## Ta-W compound TaW (#67)
PET-OMAD-S (machine-learned potential) results
minimum optical phonon frequency ω_min at the Γ point (imaginary modes negative): 72.02 1/cm
mean linear thermal expansivity at 300 K: 5.577 ppm/°C
mean Gruneisen parameter ⟨γ⟩ (300 K): 1.594
molar heat capacity at constant pressure and 300 K: 48.36 J/(mol K)
third-law entropy at 298.15 K: 73.26 J/(mol K)

## Nb-W compound NbW3 (#225)
PET-OMAD-S (machine-learned potential) results
minimum optical phonon frequency ω_min at the Γ point (imaginary modes negative): 161.5 1/cm
mean linear thermal expansivity at 300 K: 5.072 ppm/°C
mean Gruneisen parameter ⟨γ⟩ (300 K): 1.609
molar heat capacity at constant pressure and 300 K: 95.16 J/(mol K)
third-law entropy at 298.15 K: 130.80 J/(mol K)

## Ga6PAs4Sb (#25)
DFT (PBEsol) results
minimum optical phonon frequency ω_min at the Γ point (imaginary modes negative): 47.50 1/cm
mean linear thermal expansivity at 300 K: 5.119 ppm/°C
mean Gruneisen parameter ⟨γ⟩ (300 K): 0.629
molar heat capacity at constant pressure and 300 K: 278.5 J/(mol K)
third-law entropy at 298.15 K: 405.7 J/(mol K)

## calcium molybdenum sulfide (CaMoS4) (#88)
DFT (PBEsol) results
minimum optical phonon frequency ω_min at the Γ point (imaginary modes negative): 24.19 1/cm
mean linear thermal expansivity at 300 K: 13.36 ppm/°C
mean Gruneisen parameter ⟨γ⟩ (300 K): 1.042
molar heat capacity at constant pressure and 300 K: 136.98 J/(mol K)
third-law entropy at 298.15 K: 203.64 J/(mol K)

## indium gallium aluminum antimonide (InGaAl2Sb4) (#115)
r2SCAN meta-GGA results
minimum optical phonon frequency ω_min at the Γ point (imaginary modes negative): 41.40 1/cm
mean linear thermal expansivity at 300 K: 5.251 ppm/°C
mean Gruneisen parameter ⟨γ⟩ (300 K): 0.677
molar heat capacity at constant pressure and 300 K: 187.52 J/(mol K)
third-law entropy at 298.15 K: 291.52 J/(mol K)

## Mg-Y-Cu compound MgYCu2 (#225)
DFT (PBEsol) results
minimum optical phonon frequency ω_min at the Γ point (imaginary modes negative): 81.81 1/cm
mean linear thermal expansivity at 300 K: 15.87 ppm/°C
mean Gruneisen parameter ⟨γ⟩ (300 K): 1.612
molar heat capacity at constant pressure and 300 K: 99.52 J/(mol K)
third-law entropy at 298.15 K: 153.36 J/(mol K)

## CrB-type ZrAl (#63)
PET-OMAD-S (machine-learned potential) results
minimum optical phonon frequency ω_min at the Γ point (imaginary modes negative): 125.8 1/cm
mean linear thermal expansivity at 300 K: 6.791 ppm/°C
mean Gruneisen parameter ⟨γ⟩ (300 K): 1.057
molar heat capacity at constant pressure and 300 K: 45.82 J/(mol K)
third-law entropy at 298.15 K: 58.02 J/(mol K)

## gallium aluminum arsenide (GaAl5As6) (#21)
r2SCAN meta-GGA results
minimum optical phonon frequency ω_min at the Γ point (imaginary modes negative): 88.52 1/cm
mean linear thermal expansivity at 300 K: 4.645 ppm/°C
mean Gruneisen parameter ⟨γ⟩ (300 K): 0.658
molar heat capacity at constant pressure and 300 K: 266.4 J/(mol K)
third-law entropy at 298.15 K: 328.0 J/(mol K)

## cubic perovskite BaNbO3
r2SCAN meta-GGA results
minimum optical phonon frequency ω_min at the Γ point (imaginary modes negative): 137.2 1/cm
mean linear thermal expansivity at 300 K: 6.888 ppm/°C
mean Gruneisen parameter ⟨γ⟩ (300 K): 1.549
molar heat capacity at constant pressure and 300 K: 103.55 J/(mol K)
third-law entropy at 298.15 K: 109.35 J/(mol K)

## Co-Al compound CoAl3 (#63)
PET-OMAD-S (machine-learned potential) results
minimum optical phonon frequency ω_min at the Γ point (imaginary modes negative): 151.8 1/cm
mean linear thermal expansivity at 300 K: 11.64 ppm/°C
mean Gruneisen parameter ⟨γ⟩ (300 K): 1.632
molar heat capacity at constant pressure and 300 K: 89.76 J/(mol K)
third-law entropy at 298.15 K: 99.16 J/(mol K)

## lead bismuth iodide (Pb2BiI) (#166)
DFT (PBEsol) results
minimum optical phonon frequency ω_min at the Γ point (imaginary modes negative): 47.76 1/cm
mean linear thermal expansivity at 300 K: 20.64 ppm/°C
mean Gruneisen parameter ⟨γ⟩ (300 K): 1.850
molar heat capacity at constant pressure and 300 K: 102.36 J/(mol K)
third-law entropy at 298.15 K: 236.04 J/(mol K)

## calcium gold arsenide (Ca2AuAs) (#225)
DFT (PBEsol) results
minimum optical phonon frequency ω_min at the Γ point (imaginary modes negative): 59.34 1/cm
mean linear thermal expansivity at 300 K: 17.51 ppm/°C
mean Gruneisen parameter ⟨γ⟩ (300 K): 1.712
molar heat capacity at constant pressure and 300 K: 99.00 J/(mol K)
third-law entropy at 298.15 K: 169.88 J/(mol K)

## B19 VPt
r2SCAN meta-GGA results
minimum optical phonon frequency ω_min at the Γ point (imaginary modes negative): 81.70 1/cm
mean linear thermal expansivity at 300 K: 8.656 ppm/°C
mean Gruneisen parameter ⟨γ⟩ (300 K): 2.373
molar heat capacity at constant pressure and 300 K: 49.14 J/(mol K)
third-law entropy at 298.15 K: 65.76 J/(mol K)

## GaAlSb2 (R3m)
DFT (PBEsol) results
minimum optical phonon frequency ω_min at the Γ point (imaginary modes negative): 37.73 1/cm
mean linear thermal expansivity at 300 K: 5.685 ppm/°C
CTE perpendicular to c at 300 K: 6.189 ppm/°C
c-axis coefficient of thermal expansion (CTE) at 300 K: 4.677 ppm/°C
mean Gruneisen parameter ⟨γ⟩ (300 K): 0.649
molar heat capacity at constant pressure and 300 K: 93.72 J/(mol K)

## Ca-Al-La compound CaAl2La (#225)
DFT (PBEsol) results
minimum optical phonon frequency ω_min at the Γ point (imaginary modes negative): 161.6 1/cm
mean linear thermal expansivity at 300 K: 13.94 ppm/°C
mean Gruneisen parameter ⟨γ⟩ (300 K): 1.266
molar heat capacity at constant pressure and 300 K: 98.08 J/(mol K)
third-law entropy at 298.15 K: 144.96 J/(mol K)

## strontium aluminum phosphide (SrAl2P2) (#194)
r2SCAN meta-GGA results
minimum optical phonon frequency ω_min at the Γ point (imaginary modes negative): 57.23 1/cm
mean linear thermal expansivity at 300 K: 8.014 ppm/°C
CTE perpendicular to c at 300 K: 7.074 ppm/°C
c-axis coefficient of thermal expansion (CTE) at 300 K: 9.895 ppm/°C
mean Gruneisen parameter ⟨γ⟩ (300 K): 1.041
molar heat capacity at constant pressure and 300 K: 110.90 J/(mol K)